First-principles data

formula & space group & system & theory & E_f(V_O) at the surface [eV] \\
\hline
CaLaGa3O7 & P2_1 & element: O, face: (1 0 0) & r2SCAN & 3.00 \\
In2V2O7 & C2/m & - & r²SCAN+U & 2.93 \\